Calculated properties

Task: estimate the r²SCAN+U+rVV10 result for spessartine garnet Mn3Al2Si3O12.
Answer: net magnetization 0.0 Bohr magnetons per atom

Q: What does r²SCAN give for Li2IrAl (F-43m)?
A: The net magnetization is 0.0 Bohr magnetons per atom.

Q: What does r²SCAN give for MgMn2Ni3As3 (Imm2)?
A: The net magnetization is 0.8 Bohr magnetons per atom.

Q: What does GGA-PBEsol give for Pd3Sn2Se2 (R-3m)?
A: The net magnetization is 0.0 Bohr magnetons per atom.

Q: What does r²SCAN+rVV10 give for RaHfS3 (P63/mmc)?
A: The net magnetization is 0.0 Bohr magnetons per atom.

Task: estimate the r²SCAN+D4 result for AsBrCl4 (P-43m).
Answer: net magnetization 0.0 Bohr magnetons per atom

Q: What does GGA-PBE give for CoNiAl2 (P4/mmm)?
A: The net magnetization is 0.1 Bohr magnetons per atom.

Task: estimate the GGA-PBE result for LiCo3B2 (P6/mmm).
Answer: net magnetization 0.0 Bohr magnetons per atom

Task: estimate the GGA-PBE result for sodium orthothioborate (Na3BS3) (P321).
Answer: net magnetization 0.0 Bohr magnetons per atom

Q: What does r²SCAN give for CoAl3O6 (R3)?
A: The net magnetization is 0.0 Bohr magnetons per atom.

Task: estimate the GGA-PBE result for ZrCoNiAl (F-43m).
Answer: net magnetization 0.0 Bohr magnetons per atom

Q: What does r²SCAN+rVV10 give for MgSiSe3 (C2/m)?
A: The net magnetization is 0.0 Bohr magnetons per atom.

Task: estimate the r²SCAN+rVV10 result for SrAgSF (P4/nmm).
Answer: net magnetization 0.0 Bohr magnetons per atom

Task: estimate the GGA-PBE result for CaYRh4 (F-43m).
Answer: net magnetization 0.0 Bohr magnetons per atom

Task: estimate the r²SCAN+rVV10 result for tungsten difluoride dioxide (WO2F2) (Cmcm).
Answer: net magnetization 0.0 Bohr magnetons per atom

Task: estimate the r²SCAN+U+rVV10 result for CuFeCl4 (P-42c) (remark: the magnetic order is undecided).
Answer: net magnetization 0.0 Bohr magnetons per atom

Task: estimate the r²SCAN+rVV10 result for La2MoN4 (P21).
Answer: net magnetization 0.0 Bohr magnetons per atom

Q: What does r²SCAN+U give for Rb2Ni2(SeO3)3 (R3m)?
A: The net magnetization is 0.0 Bohr magnetons per atom.

Task: estimate the r²SCAN result for ScVAl4 (F-43m).
Answer: net magnetization 0.2 Bohr magnetons per atom

Task: estimate the r²SCANh result for BiO(N3) (P4/nmm).
Answer: net magnetization 0.0 Bohr magnetons per atom

Task: estimate the r²SCAN+rVV10 result for CsAuCl3 (P42/n).
Answer: net magnetization 0.0 Bohr magnetons per atom

Q: What does r²SCAN+rVV10 give for KI5O13 (C2)?
A: The net magnetization is 0.0 Bohr magnetons per atom.

Q: What does r²SCAN give for SrPt3 (R-3m)?
A: The net magnetization is 0.0 Bohr magnetons per atom.

Q: What does r²SCAN give for LiAl2 (Fd-3m)?
A: The net magnetization is 0.0 Bohr magnetons per atom.

Q: What does GGA-PBE give for ScUTe3 (Cmcm)?
A: The net magnetization is 0.0 Bohr magnetons per atom.

Q: What does r²SCAN give for CuAl2PN4 (I-4)?
A: The net magnetization is 0.0 Bohr magnetons per atom.

Task: estimate the r²SCAN result for K3Mg2SbO6 (C2/m).
Answer: net magnetization 0.0 Bohr magnetons per atom

Task: estimate the r²SCAN+rVV10 result for PNS2 (C2).
Answer: net magnetization 0.0 Bohr magnetons per atom

Q: What does r²SCAN give for Ti3VN4 (Pm-3m)?
A: The net magnetization is 0.0 Bohr magnetons per atom.

Task: estimate the r²SCAN+rVV10 result for InCrS3 (R3c).
Answer: net magnetization 0.0 Bohr magnetons per atom

Task: estimate the GGA-PBE result for antiperovskite La3InN.
Answer: net magnetization 0.0 Bohr magnetons per atom

Task: estimate the r²SCAN result for Ca2ZnN2 (I4/mmm).
Answer: net magnetization 0.0 Bohr magnetons per atom